First-principles data

Calculations on monoclinic Sr5P8 (space group C2/m) with r2SCAN+rVV10 yield a stiffness matrix element C11 of 94.5 GPa, a stiffness matrix element C12 of 27.7 GPa, a stiffness matrix element C13 of 29.2 GPa, a stiffness matrix element C22 of 102 GPa, a stiffness matrix element C23 of 27.7 GPa and a stiffness matrix element C33 of 93.9 GPa.
With r2SCAN+rVV10, we obtain for monoclinic Sr3Ga2As4 (space group C2/c) a stiffness matrix element C44 of 25.6 GPa, a stiffness matrix element C55 of 26.2 GPa, a stiffness matrix element C66 of 31.5 GPa, a stiffness matrix element C15 of 3.0 GPa, a stiffness matrix element C25 of 1.6 GPa and a stiffness matrix element C35 of -11.1 GPa.
With r²SCAN, we obtain for tetragonal MnFePt6 (space group P4/mmm) a stiffness matrix element C11 of 324 GPa, a stiffness matrix element C12 of 194 GPa, a stiffness matrix element C13 of 193 GPa, a stiffness matrix element C33 of 328 GPa, a stiffness matrix element C44 of 116 GPa and a stiffness matrix element C66 of 122 GPa.
Calculations on monoclinic SrCa4S5 (space group C2/m) with r²SCAN yield a stiffness matrix element C44 of 37.6 GPa, a stiffness matrix element C55 of 43.1 GPa, a stiffness matrix element C66 of 50.4 GPa, a stiffness matrix element C15 of -3.8 GPa, a stiffness matrix element C25 of -7.8 GPa and a stiffness matrix element C35 of 11.2 GPa.
Calculations on Na2Mg(SeO4)2·2H2O (space group P-1) with r²SCAN yield a stiffness matrix element C24 of 4.1 GPa, a stiffness matrix element C25 of 1.6 GPa, a stiffness matrix element C26 of 7.0 GPa, a stiffness matrix element C34 of 10.1 GPa, a stiffness matrix element C35 of -1.8 GPa and a stiffness matrix element C36 of -2.6 GPa.
With r2SCAN+rVV10, we obtain for BaLa4Te5 (space group C2/m) a stiffness matrix element C44 of 21.7 GPa, a stiffness matrix element C55 of 34.8 GPa, a stiffness matrix element C66 of 54.0 GPa, a stiffness matrix element C15 of -9.4 GPa, a stiffness matrix element C25 of -19.3 GPa and a stiffness matrix element C35 of 26.8 GPa.
Calculations on HfTiFe2 (space group Fm-3m) with r²SCAN yield a stiffness matrix element C11 of 390 GPa, a stiffness matrix element C12 of 93.0 GPa and a stiffness matrix element C44 of 82.1 GPa.
With r2SCAN+U+rVV10, we obtain for triclinic CrSO4·5H2O (space group P-1) a stiffness matrix element C11 of 71.8 GPa, a stiffness matrix element C12 of 38.3 GPa, a stiffness matrix element C13 of 27.8 GPa, a stiffness matrix element C22 of 67.9 GPa, a stiffness matrix element C23 of 22.9 GPa and a stiffness matrix element C33 of 35.1 GPa.